Q: What does r2SCAN+rVV10 give for Na4ZrSe4 (P42/nmc)?
A: The flatness of the Wulff construction is 1.